Computed values

Al3Ca2Ge (Cm) / r²SCAN+rVV10 / volume of the conventional unit cell (12 atoms) 262.2 Å³ / volume per atom 21.85 Å³